DFT results

| Compound | Space group | Case | Method | Remark | Result |
|---|---|---|---|---|---|
| monoclinic Sr8P5 | No. 12 | - | r²SCAN+rVV10 | - | convex hull distance ΔE_hull 117 meV atom⁻¹; crystal binding energy relative to isolated atoms 3.68 eV per atom; electronic DOS g(E_F) 0.15 per eV per atom; bare Sommerfeld coefficient 4.5 mJ/(mol K²); theoretical density 2.92 g/cc |
| LaNiC2 | Amm2 | - | GGA-PBEsol | - | min. optical phonon freq. at Γ (imag. as negative) 154.8 1/cm; linear CTE α_avg (300 K) 7.413 ppm/K; heat-capacity-weighted average of the mode Grüneisen parameters at room temperature 1.316; C_p at room temperature 79.64 J/(mol K); entropy at 298.15 K 89.88 J/(mol K) |
| hexagonal BaSrNi4Sn2 | No. 187 | - | r²SCAN | - | convex hull distance ΔE_hull 102 meV atom⁻¹; crystal binding energy relative to isolated atoms 3.93 eV per atom; electronic DOS g(E_F) 0.66 per eV per atom; bare Sommerfeld coefficient 12.56 mJ/(mol K²); theoretical density 6.46 g/cc; energy of formation including the spin-orbit interaction -0.309 eV per atom |
| (010) monoclinic Y2Fe2CSn2 surface | No. 12 | 4.1 Å thick film | PBEsol+DMFT | - | γ 21.728 mJ/(mol K²) |
| cubic TiFeCuAl | No. 216 | - | r²SCAN | - | convex hull distance ΔE_hull 31 meV atom⁻¹; crystal binding energy relative to isolated atoms 4.50 eV per atom; electronic DOS g(E_F) 0.60 per eV per atom; bare Sommerfeld coefficient 5.64 mJ/(mol K²); theoretical density 6.13 g/cc |
| hexagonal CoCu2 | No. 189 | - | PBEsol+DMFT | - | γ 40.86 mJ/(mol K²) |
| tetragonal Ca2IrZn3Ga4 | No. 115 | - | r²SCAN | - | convex hull distance ΔE_hull 65 meV atom⁻¹; crystal binding energy relative to isolated atoms 3.14 eV per atom; electronic DOS g(E_F) 0.38 per eV per atom; bare Sommerfeld coefficient 8.9 mJ/(mol K²); theoretical density 6.71 g/cc; energy of formation including the spin-orbit interaction -0.433 eV per atom |
| gudmundite (FeSbS) | - | - | r²SCAN | - | constant-volume heat capacity at 50 K 9.9 J/(mol K); constant-volume heat capacity at 100 K 31.8 J/(mol K); constant-volume heat capacity at 200 K 56.7 J/(mol K); constant-volume heat capacity at 298 K 65.7 J/(mol K); constant-volume heat capacity at 600 K 72.3 J/(mol K); constant-volume heat capacity at 1000 K 73.8 J/(mol K) |
| orthorhombic TaCoSi | No. 62 | - | PBEsol+DMFT at 600 K with a fixed double counting | - | magnetic-ion character at the poorer band edge in DMFT, set to 0 if gapless or if a wide band determines the gap 0.00 %; electronic heat capacity coefficient by DMFT 1.95 mJ/(mol K²) |
| (11-20) monoclinic RuCo2Ni2Al5 surface | No. 8 | 6.1 Å thick film | PBEsol+DMFT | - | γ 30.42 mJ/(mol K²) |
| orthorhombic Sc3Ir | No. 63 | - | r²SCAN | - | convex hull distance ΔE_hull 73 meV atom⁻¹; crystal binding energy relative to isolated atoms 5.43 eV per atom; electronic DOS g(E_F) 0.96 per eV per atom; bare Sommerfeld coefficient 9.08 mJ/(mol K²); theoretical density 6.37 g/cc; energy of formation including the spin-orbit interaction -0.622 eV per atom |
| trigonal VSiGe | No. 153 | - | PBEsol+DMFT | - | γ 7.008 mJ/(mol K²) |
| ScFeNi2C | P4/mmm | - | r²SCAN | - | convex hull distance ΔE_hull 138 meV atom⁻¹; crystal binding energy relative to isolated atoms 5.33 eV per atom; electronic DOS g(E_F) 0.51 per eV per atom; bare Sommerfeld coefficient 5.95 mJ/(mol K²); theoretical density 6.67 g/cc |
| VSe2 | P-6m2 | - | PBEsol+DMFT | - | γ 14.178 mJ/(mol K²) |
| hexagonal Y6PtSn2 | No. 189 | - | r²SCAN | - | convex hull distance ΔE_hull 35 meV atom⁻¹; crystal binding energy relative to isolated atoms 4.92 eV per atom; electronic DOS g(E_F) 0.56 per eV per atom; bare Sommerfeld coefficient 11.88 mJ/(mol K²); theoretical density 6.38 g/cc; energy of formation including the spin-orbit interaction -0.814 eV per atom |
| hexagonal SrZrCu4Al2 | No. 187 | - | r²SCAN | - | convex hull distance ΔE_hull 79 meV atom⁻¹; crystal binding energy relative to isolated atoms 4.04 eV per atom; electronic DOS g(E_F) 0.37 per eV per atom; bare Sommerfeld coefficient 6.88 mJ/(mol K²); theoretical density 5.66 g/cc |
| cubic AgZn7 | No. 225 | - | r²SCAN, harmonic | - | edge wavenumber ratio ν_high/ν_low for the first gap in the r2SCAN lattice vibration spectrum (1 in the absence of a gap) 1; zero-point energy (r2SCAN) 22.0 meV atom⁻¹; r2SCAN vibrational entropy at 298 K 328.0 J/(mol K) |
| orthorhombic Dy2TiO5 | No. 62 | - | r²SCAN | - | constant-volume heat capacity at 50 K 24.0 J/(mol K); constant-volume heat capacity at 100 K 64.0 J/(mol K); constant-volume heat capacity at 200 K 123.2 J/(mol K); constant-volume heat capacity at 298 K 153.6 J/(mol K); constant-volume heat capacity at 600 K 185.6 J/(mol K); constant-volume heat capacity at 1000 K 194.4 J/(mol K) |
| amorphous nickel-molybdenum-phosphorus (75 at.% Ni, 10 at.% Mo and 15 at.% P) | - | - | r²SCAN | a learned potential made the glass | vibrational contribution to the entropy at room temperature 3.51 k_B per atom; zero-point energy 38.6 meV atom⁻¹ |
| YTi2N3 | I4/mmm | - | PBEsol+DMFT | - | γ 6.828 mJ/(mol K²) |
| monoclinic V2MoSe6 | No. 12 | - | PBEsol+DMFT | - | γ 9.045 mJ/(mol K²) |
| AgRhTeO6 | P-31c | - | r²SCAN | - | convex hull distance ΔE_hull 40 meV atom⁻¹; crystal binding energy relative to isolated atoms 3.83 eV per atom; electronic DOS g(E_F) 0.48 per eV per atom; bare Sommerfeld coefficient 10.17 mJ/(mol K²); theoretical density 6.50 g/cc; energy of formation including the spin-orbit interaction -0.755 eV per atom |
| Hf4NiAl | I422 | - | PBEsol+DMFT | - | γ 17.550 mJ/(mol K²) |
| Ir6In5B2 | P-62m | - | r²SCAN | - | convex hull distance ΔE_hull 26 meV atom⁻¹; crystal binding energy relative to isolated atoms 5.43 eV per atom; electronic DOS g(E_F) 0.55 per eV per atom; bare Sommerfeld coefficient 17.0 mJ/(mol K²); theoretical density 13.48 g/cc; energy of formation including the spin-orbit interaction -0.256 eV per atom |